Calculations on iridarsenite (IrAs2) (space group P21/c) with r2SCAN+rVV10 yield a total spin moment of 0.00 μB/formula unit.
With r2SCAN+rVV10, we obtain for zinc-blende GaBi (space group F-43m) a magnetic moment per formula unit of 0.00 μB.
With GGA-PBE, we obtain for intermetallic Li2MnSn (space group No. 225) a net magnetic moment of 0.00 μB/formula unit.
With GGA-PBEsol, we obtain for Hf2Fe2BeSiH2 (space group No. 12) (remark: the magnetic order is undecided) a net moment of 1.98 μB/formula unit.